DFT results

orthorhombic IrPTe (Pbca, #61); r2SCAN; electron effective mass m$_{n}$* (density of states) 0.88 m_0; effective density of states at the conduction band edge at 300 K 2.1e+19 cm^-3; energy offset of the second conduction band from the first 0.17 eV; m$_{h}$ 0.59 m_0; hole DOS effective mass 1.1 m_0; effective density of states in the valence band at 300 K 3e+19 cm^-3
hexagonal TbPtIn (P$\bar{6}$2m, #189); r2SCAN; ρλ along the worst axis 23.8 ×10⁻¹⁶ Ω m²
monoclinic Ag$_{2}$HgGeS$_{4}$ (Pc, #7), Ge on the Hg site (Ge$_{Hg}$), in the growth that favours it most; r2SCAN with HSE06 band edges (remark: further charges may be stable); formation energy at the VBM for charge state +2 -0.98 eV; formation energy at the VBM for charge state +1 -0.10 eV; formation energy at the VBM for charge state 0 0.70 eV
monoclinic USnSe$_{3}$ (P2$_{1}$/m, #11); r2SCAN+rVV10; mean atomic volume 27 Å³ per atom
Au3NbTe4 (P-43m), Sb on Te's site, in the growth that favours it most; r2SCAN+rVV10 with HSE06 band edges; defect formation energy with E$_{F}$ halfway between the VBM and CBM 0.47 eV
monoclinic SmErNCl$_{3}$ (C2/m, #12); HSE06 (remark: 4f levels left out); theoretical E$_{g}$ (direct) 3.92 eV
Ni8SiB2 (C2/m); r2SCAN; ω$_{p}$ 3.58 eV; rms Fermi velocity ⟨v_F²⟩^(1/2) 2.95 ×10⁵ m/s; ρ$_{0λ}$ product 12.1 ×10⁻¹⁶ Ω m²; ω$_{p}$,min 3.35 eV; Drude plasma energy (maximum over directions) 3.89 eV; ρλ product along the best axis 10.6 ×10⁻¹⁶ Ω m²
C8H2CdCl2O4 (P21/c); r2SCAN+rVV10; electron effective mass 5.30 m_0
monoclinic Ba$_{2}$CaSnSe$_{4}$ (P2/m, #10); r2SCAN + spin-orbit coupling; thermoelectric power of the undoped crystal along its lowest-resistivity direction at 900 K -582 μV/K; S (undoped, second-best conducting axis, 900 K) -360 μV/K; Seebeck coefficient S of the undoped material at 900 K along the principal axis of lowest conductivity -554 μV/K
monoclinic Sr$_{2}$TiIrO$_{6}$ (C2/m, #12); r2SCAN; one-dimensional r.m.s. amplitude of vibration of strontium atoms at 298 K 0.085 Å; one-dimensional r.m.s. amplitude of vibration of titanium atoms at 298 K 0.061 Å; one-dimensional r.m.s. amplitude of vibration of iridium atoms at 298 K 0.049 Å; one-dimensional r.m.s. amplitude of vibration of oxygen atoms at 298 K 0.092 Å
cubic Zn$_{3}$BeSe$_{4}$ (P$\bar{4}$3m, #215), Zn vacancy (V$_{Zn}$); r2SCAN with HSE06 band edges (remark: further charges may be stable); ε(+2/0) − E$_{v}$ 0.19 eV; E$_{c}$ − ε(+2/0) 2.80 eV; ε(-1/-2) − E$_{v}$ 1.12 eV; E$_{c}$ − ε(-1/-2) 1.86 eV
BaSrAuGe3 (Fmmm); r2SCAN; Ge 4p orbital occupancy per atom 3.4; occupied Ge 4p band centre relative to E$_{F}$ -2.76 eV
σ-Ta$_{2}$Al (P4$_{2}$/mnm, #136); PET-OMAD-S (machine-learned potential); mean atomic volume 17 Å³ per atom
trigonal ordered ZnTe$_{0.5}$Se$_{0.5}$ (P3m1, #156), N substitutional on Te (N$_{Te}$); r2SCAN+rVV10 with HSE06 band edges; ε(0/-1) − E$_{v}$ 0.08 eV; E$_{c}$ − ε(0/-1) 1.42 eV
hexagonal HfTiCSe (P$\bar{6}$m2, #187); r2SCAN; ω$_{p}$ 2.69 eV; rms Fermi velocity ⟨v_F²⟩^(1/2) 4.20 ×10⁵ m/s; ρ$_{0λ}$ product 33.9 ×10⁻¹⁶ Ω m²; ω$_{p}$,min 2.27 eV; Drude plasma energy (maximum over directions) 2.88 eV; ρλ product along the best axis 28.7 ×10⁻¹⁶ Ω m²
K2Pd(NO3)4 (P21/c); HSE06; theoretical E$_{g}$ (direct) 4.13 eV; theoretical electronic band gap E$_{g}$ with SOC included 4.10 eV